DFT results

rev-vdW-DF2 predicts that 1T-CrTe2 (space group P-3m1) has a cell volume V of 76.02 Å³, a number of atoms in the cell of 3 and a volume per atom of 25.34 Å³.